Computed values

CaNi<sub>4</sub>Si<sub>6</sub> in I-42m, no. 121, (001) slab, 8.4 Å film
functional: PBEsol+DMFT
electronic heat capacity coefficient γ: 8.73 mJ/(mol K²)